We ran DFT-r2SCAN on Mn3Ni12Cu [P4/mmm] (remark: metallic, and in good metals electrons carry most of the heat) and found that its bulk/shear modulus ratio is 2.02, its longitudinal speed of sound is 6.08 km/s, its transverse sound velocity is 3.32 km/s, its average elastic wave velocity v_m is 3.70 km/s, its characteristic Debye temperature Θ is 495 K and its glass limit of κ_lat is 1.4 W/mK.
We ran DFT-r2SCAN on Ba2Ag3In5 [P-4m2] (remark: metallic, and in good metals electrons carry most of the heat) and found that its bulk/shear modulus ratio is 3.45, its longitudinal speed of sound is 3.04 km/s, its transverse sound velocity is 1.39 km/s, its average elastic wave velocity v_m is 1.56 km/s, its characteristic Debye temperature Θ is 153 K and its glass limit of κ_lat is 0.35 W/mK.
When MgWPt6 [P4/mmm] is calculated with DFT-r2SCAN (remark: metallic, and in good metals electrons carry most of the heat), the bulk/shear modulus ratio is 2.31, the longitudinal speed of sound is 4.50 km/s, the transverse sound velocity is 2.36 km/s, the average elastic wave velocity v_m is 2.64 km/s, the characteristic Debye temperature Θ is 317 K and the glass limit of κ_lat is 0.83 W/mK.
When Ti6AlBi2 [P-62m] is calculated with DFT-r2SCAN (remark: metallic, and in good metals electrons carry most of the heat), the bulk/shear modulus ratio is 1.92, the longitudinal speed of sound is 5.03 km/s, the transverse sound velocity is 2.79 km/s, the average elastic wave velocity v_m is 3.11 km/s, the characteristic Debye temperature Θ is 346 K and the glass limit of κ_lat is 0.82 W/mK.
We ran DFT-r2SCAN on HfPSe [Immm] (remark: metallic, and in good metals electrons carry most of the heat) and found that its bulk/shear modulus ratio is 1.46, its longitudinal speed of sound is 5.14 km/s, its transverse sound velocity is 3.07 km/s, its average elastic wave velocity v_m is 3.40 km/s, its characteristic Debye temperature Θ is 380 K and its glass limit of κ_lat is 0.89 W/mK.
We ran DFT-r2SCAN on Cu2AlSe2S [Cc] (remark: metallic, and in good metals electrons carry most of the heat) and found that its bulk/shear modulus ratio is 3.00, its longitudinal speed of sound is 4.82 km/s, its transverse sound velocity is 2.32 km/s, its average elastic wave velocity v_m is 2.60 km/s, its characteristic Debye temperature Θ is 285 K and its glass limit of κ_lat is 0.71 W/mK.
When Ru2ZrGe [Fm-3m] is calculated with DFT-r2SCAN, the bulk/shear modulus ratio is 2.09, the longitudinal speed of sound is 6.05 km/s, the transverse sound velocity is 3.27 km/s, the average elastic wave velocity v_m is 3.64 km/s, the characteristic Debye temperature Θ is 438 K and the glass limit of κ_lat is 1.1 W/mK.
We ran DFT-r2SCAN on SrGa4O7 [Pmn21] and found that its bulk/shear modulus ratio is 1.49, its longitudinal speed of sound is 3.87 km/s, its transverse sound velocity is 2.30 km/s, its average elastic wave velocity v_m is 2.55 km/s, its characteristic Debye temperature Θ is 313 K and its glass limit of κ_lat is 0.81 W/mK.
We ran DFT-r2SCAN on Ca2RhIr3Si4 [P-4m2] (remark: metallic, and in good metals electrons carry most of the heat) and found that its bulk/shear modulus ratio is 3.15, its longitudinal speed of sound is 5.13 km/s, its transverse sound velocity is 2.42 km/s, its average elastic wave velocity v_m is 2.72 km/s, its characteristic Debye temperature Θ is 317 K and its glass limit of κ_lat is 0.85 W/mK.
When Li2PtH2 [Immm] is calculated with DFT-r2SCAN (remark: metallic, and in good metals electrons carry most of the heat), the bulk/shear modulus ratio is 1.61, the longitudinal speed of sound is 3.60 km/s, the transverse sound velocity is 2.10 km/s, the average elastic wave velocity v_m is 2.33 km/s, the characteristic Debye temperature Θ is 323 K and the glass limit of κ_lat is 0.94 W/mK.
When NbRuSi [Pnma] is calculated with DFT-r2SCAN (remark: metallic, and in good metals electrons carry most of the heat), the bulk/shear modulus ratio is 2.26, the longitudinal speed of sound is 6.79 km/s, the transverse sound velocity is 3.58 km/s, the average elastic wave velocity v_m is 4.01 km/s, the characteristic Debye temperature Θ is 487 K and the glass limit of κ_lat is 1.3 W/mK.
When TlGdS2 [R-3m] is calculated with r²SCAN+rVV10, the bulk/shear modulus ratio is 1.78, the longitudinal speed of sound is 3.65 km/s, the transverse sound velocity is 2.07 km/s, the average elastic wave velocity v_m is 2.30 km/s, the characteristic Debye temperature Θ is 230 K and the glass limit of κ_lat is 0.49 W/mK.
When Ca6Sb3P [P21/c] is calculated with r²SCAN+rVV10, the bulk/shear modulus ratio is 2.24, the longitudinal speed of sound is 4.28 km/s, the transverse sound velocity is 2.26 km/s, the average elastic wave velocity v_m is 2.53 km/s, the characteristic Debye temperature Θ is 235 K and the glass limit of κ_lat is 0.48 W/mK.
When CaNiRhGe2 [I-4m2] is calculated with DFT-r2SCAN (remark: metallic, and in good metals electrons carry most of the heat), the bulk/shear modulus ratio is 2.17, the longitudinal speed of sound is 4.96 km/s, the transverse sound velocity is 2.65 km/s, the average elastic wave velocity v_m is 2.96 km/s, the characteristic Debye temperature Θ is 342 K and the glass limit of κ_lat is 0.86 W/mK.
We ran r²SCAN+U on ZnFeVO4 [C2/m] and found that its bulk/shear modulus ratio is 2.63, its longitudinal speed of sound is 7.30 km/s, its transverse sound velocity is 3.67 km/s, its average elastic wave velocity v_m is 4.12 km/s, its characteristic Debye temperature Θ is 556 K and its glass limit of κ_lat is 1.7 W/mK.
When RbGe3NbO9 [P-6c2] is calculated with DFT-r2SCAN, the bulk/shear modulus ratio is 1.85, the longitudinal speed of sound is 5.45 km/s, the transverse sound velocity is 3.06 km/s, the average elastic wave velocity v_m is 3.40 km/s, the characteristic Debye temperature Θ is 404 K and the glass limit of κ_lat is 1.0 W/mK.
We ran DFT-r2SCAN on Nb3Ag [Cmmm] (remark: metallic, and in good metals electrons carry most of the heat) and found that its bulk/shear modulus ratio is 3.06, its longitudinal speed of sound is 4.97 km/s, its transverse sound velocity is 2.37 km/s, its average elastic wave velocity v_m is 2.67 km/s, its characteristic Debye temperature Θ is 305 K and its glass limit of κ_lat is 0.79 W/mK.
When alpha-Ta3Ge is calculated with DFT-r2SCAN (remark: metallic, and in good metals electrons carry most of the heat), the bulk/shear modulus ratio is 2.73, the longitudinal speed of sound is 4.61 km/s, the transverse sound velocity is 2.29 km/s, the average elastic wave velocity v_m is 2.57 km/s, the characteristic Debye temperature Θ is 296 K and the glass limit of κ_lat is 0.76 W/mK.
When Y2Hf2O5Se2 [I4/mmm] is calculated with DFT-r2SCAN, the bulk/shear modulus ratio is 2.17, the longitudinal speed of sound is 5.42 km/s, the transverse sound velocity is 2.90 km/s, the average elastic wave velocity v_m is 3.23 km/s, the characteristic Debye temperature Θ is 373 K and the glass limit of κ_lat is 0.94 W/mK.
When Ca3HfSi2O9 [P21/c] is calculated with DFT-r2SCAN, the bulk/shear modulus ratio is 1.94, the longitudinal speed of sound is 6.76 km/s, the transverse sound velocity is 3.74 km/s, the average elastic wave velocity v_m is 4.16 km/s, the characteristic Debye temperature Θ is 528 K and the glass limit of κ_lat is 1.4 W/mK.
When Ho11In6Si4 [I4/mmm] is calculated with DFT-r2SCAN (remark: metallic, and in good metals electrons carry most of the heat), the bulk/shear modulus ratio is 1.60, the longitudinal speed of sound is 4.01 km/s, the transverse sound velocity is 2.34 km/s, the average elastic wave velocity v_m is 2.60 km/s, the characteristic Debye temperature Θ is 265 K and the glass limit of κ_lat is 0.57 W/mK.
When V2Fe3Zn [P4/mmm] is calculated with DFT-r2SCAN (remark: metallic, and in good metals electrons carry most of the heat), the bulk/shear modulus ratio is 1.55, the longitudinal speed of sound is 5.72 km/s, the transverse sound velocity is 3.37 km/s, the average elastic wave velocity v_m is 3.73 km/s, the characteristic Debye temperature Θ is 479 K and the glass limit of κ_lat is 1.3 W/mK.
We ran DFT-r2SCAN on ScMgSn [I4/mmm] (remark: metallic, and in good metals electrons carry most of the heat) and found that its bulk/shear modulus ratio is 1.63, its longitudinal speed of sound is 5.11 km/s, its transverse sound velocity is 2.97 km/s, its average elastic wave velocity v_m is 3.29 km/s, its characteristic Debye temperature Θ is 345 K and its glass limit of κ_lat is 0.76 W/mK.
We ran r²SCAN+U on Mn4SnO8 [C2/m] and found that its bulk/shear modulus ratio is 1.44, its longitudinal speed of sound is 5.45 km/s, its transverse sound velocity is 3.27 km/s, its average elastic wave velocity v_m is 3.62 km/s, its characteristic Debye temperature Θ is 468 K and its glass limit of κ_lat is 1.3 W/mK.
When AgPF6 [Fm-3m] is calculated with DFT-r2SCAN, the bulk/shear modulus ratio is 6.19, the longitudinal speed of sound is 3.48 km/s, the transverse sound velocity is 1.27 km/s, the average elastic wave velocity v_m is 1.44 km/s, the characteristic Debye temperature Θ is 167 K and the glass limit of κ_lat is 0.51 W/mK.
When ScNiAu2 [I-4m2] is calculated with DFT-r2SCAN (remark: metallic, and in good metals electrons carry most of the heat), the bulk/shear modulus ratio is 2.67, the longitudinal speed of sound is 4.17 km/s, the transverse sound velocity is 2.09 km/s, the average elastic wave velocity v_m is 2.34 km/s, the characteristic Debye temperature Θ is 277 K and the glass limit of κ_lat is 0.73 W/mK.
We ran r²SCAN+U on Na3MgMn2O6 [P1] and found that its bulk/shear modulus ratio is 1.52, its longitudinal speed of sound is 7.47 km/s, its transverse sound velocity is 4.42 km/s, its average elastic wave velocity v_m is 4.90 km/s, its characteristic Debye temperature Θ is 670 K and its glass limit of κ_lat is 1.9 W/mK.
We ran r²SCAN+U on Fe6OF11 [Cm] and found that its bulk/shear modulus ratio is 3.11, its longitudinal speed of sound is 6.15 km/s, its transverse sound velocity is 2.92 km/s, its average elastic wave velocity v_m is 3.29 km/s, its characteristic Debye temperature Θ is 427 K and its glass limit of κ_lat is 1.3 W/mK.
We ran DFT-r2SCAN on Mg4Ga2N [I41/amd] (remark: metallic, and in good metals electrons carry most of the heat) and found that its bulk/shear modulus ratio is 1.19, its longitudinal speed of sound is 6.52 km/s, its transverse sound velocity is 4.10 km/s, its average elastic wave velocity v_m is 4.52 km/s, its characteristic Debye temperature Θ is 532 K and its glass limit of κ_lat is 1.3 W/mK.
When Nb3Cu2N [P4132] is calculated with DFT-r2SCAN (remark: metallic, and in good metals electrons carry most of the heat), the bulk/shear modulus ratio is 2.05, the longitudinal speed of sound is 6.45 km/s, the transverse sound velocity is 3.50 km/s, the average elastic wave velocity v_m is 3.91 km/s, the characteristic Debye temperature Θ is 487 K and the glass limit of κ_lat is 1.3 W/mK.
When CsUP3O11 [P21/c] is calculated with DFT-r2SCAN, the bulk/shear modulus ratio is 2.20, the longitudinal speed of sound is 3.93 km/s, the transverse sound velocity is 2.09 km/s, the average elastic wave velocity v_m is 2.34 km/s, the characteristic Debye temperature Θ is 278 K and the glass limit of κ_lat is 0.72 W/mK.
When Ca2CuIrO6 [C2/m] is calculated with DFT-r2SCAN, the bulk/shear modulus ratio is 3.19, the longitudinal speed of sound is 5.07 km/s, the transverse sound velocity is 2.38 km/s, the average elastic wave velocity v_m is 2.68 km/s, the characteristic Debye temperature Θ is 350 K and the glass limit of κ_lat is 1.1 W/mK.